DFT results

r²SCAN predicts that NaAg3ZrSeS3 in R3m, no. 160 has a conventional cell volume (hexagonal axes) of 700.1 Å³, a number of atoms in the cell of 27 and a volume per atom of 25.93 Å³.
r²SCAN predicts that VCrGa2 in Fm-3m, no. 225 has a volume of the conventional unit cell (16 atoms) of 233.3 Å³.
PET-MAD-S 1.6 (machine-learned potential) predicts that BaMgPF in P4/nmm, no. 129 has a unit-cell volume (Z = 2) of 177.1 Å³.
PBEsol predicts that hexagonal-diamond Ge in P63/mmc has a conventional cell volume of 92.53 Å³ and a number of atoms in the cell of 4.
r²SCAN+rVV10 predicts that Hf4S7Se in Cm, no. 8 has a cell volume of 546.5 Å³ and a number of formula units Z of 2.
PET-OMat-S (machine-learned potential) gives Fe3Al3Si in R-3m, no. 166 a cell volume (hexagonal axes) of 265.8 Å³ and a number of formula units Z of 3.
r²SCAN+rVV10 predicts that BaBiO3 in I4/m, no. 87 has a cell volume V of 327.2 Å³ and a number of formula units Z of 4.
r²SCAN predicts that Ta6Fe7 μ phase has a volume of the conventional unit cell (hexagonal axes) of 556.9 Å³ and a number of atoms in the cell of 39.
HSE06 predicts that SrIr2In2 in I4/mmm has a unit cell volume of 223.9 Å³ and a number of atoms in the cell of 10.
PBE predicts that simple cubic Bi has a volume of the unit cell of 35.10 Å³ and a number of atoms in the cell of 1.
PBEsol gives BaAgF6 in R-3m, no. 166 a unit-cell volume (hexagonal axes) of 350.2 Å³ and a number of atoms in the cell of 24.
SevenNet-l3i5 (machine-learned potential) predicts that RbNaO6 in I222, no. 23 has a unit cell volume of 541.6 Å³, a number of formula units Z of 4 and a volume per atom of 16.92 Å³.
PBE+U predicts that K2VCrF8 in P2/c has a unit-cell volume of 365.5 Å³, a number of formula units Z of 2 and a volume per atom of 15.23 Å³.
PET-OMAD-S (machine-learned potential) gives Ti3Ru2Cu in P4/mmm, no. 123 a cell volume (6 atoms) of 84.64 Å³.
PET-MAD-S 1.6 (machine-learned potential) gives ThTiB4 in Cmmm, no. 65 a cell volume of 269.4 Å³ and a number of formula units Z of 4.
r²SCAN predicts that CaF2 in I4/mmm, no. 139 has a cell volume of 70.74 Å³, a number of atoms in the cell of 6 and a volume per atom of 11.79 Å³.
r²SCAN predicts that TaMnAl in Imma, no. 74 has a unit-cell volume (12 atoms) of 179.6 Å³.
r²SCAN gives CaCuZn2Al4 in P4/mmm, no. 123 a unit cell volume (8 atoms) of 141.8 Å³.
LDA predicts that ZnSiPAs in R3m, no. 160 has a volume of the conventional unit cell (hexagonal axes, Z = 3) of 236.6 Å³.
r²SCAN gives Ti12GaSn3 in Pmmm, no. 47 a unit cell volume (16 atoms) of 282.6 Å³ and a volume per atom of 17.66 Å³.
PET-MAD-S 1.6 (machine-learned potential) predicts that Cd2Zn2Se3Te in P3m1 has a cell volume V of 217.3 Å³ and a number of atoms in the cell of 8.
PBE gives AlIn2Ga3N6 in Cm, no. 8 a unit cell volume of 310.1 Å³ and a number of atoms in the cell of 24.
HSE06 predicts that YAgS2 in C2/m, no. 12 has a unit cell volume of 376.9 Å³ and a number of formula units Z of 4.
MACE-MPA-0 (machine-learned potential) predicts that PtAg3 in R-3m has a volume of the conventional unit cell (hexagonal axes, Z = 3) of 205.0 Å³.